DFT results

DFT (r2SCAN) run on MnRhGe [Pnma, No. 62] finished: total magnetic moment = 3.92 μB per formula unit
r2SCAN+rVV10 run on PdSnS [P213] finished: total magnetic moment = 0.00 μB per formula unit
HISS run on NbFe [Pm-3m, No. 221] finished: total magnetic moment = 1.12 μB per formula unit
DFT (r2SCAN) run on InGaTiO5 [Pnma] finished: total magnetic moment = 0.00 μB per formula unit
DFT (r2SCAN) run on BaSrO2 [R-3m, No. 166] finished: total magnetic moment = 0.00 μB per formula unit
DFT (r2SCAN) run on Y2Ir2Ge [C2/c, No. 15] finished: total magnetic moment = 0.00 μB per formula unit
DFT (r2SCAN) run on YbGaAl [P63/mmc, No. 194] finished: total magnetic moment = 0.00 μB per formula unit
hybrid DFT (HSE06) run on SrCu2GeS4 [P3221] finished: total magnetic moment = 0.00 μB per formula unit